Simulation summary

Calculations on Ba2AgBi in Fm-3m with r2SCAN+rVV10 yield a unit cell volume (Z = 4) of 581.4 Å³.
With PBEsol, we obtain for AgY2Ge2 in P4/mbm a unit cell volume of 213.7 Å³, a number of formula units Z of 2 and a volume per atom of 21.37 Å³.
Calculations on Li2BaCaBi2 in P-3m1 with PBEsol yield a unit cell volume of 170.2 Å³ and a number of formula units Z of 1.
Calculations on Ni5Pd3Ag2 in C2 with r2SCAN yield a unit cell volume of 268.7 Å³ and a number of atoms in the cell of 20.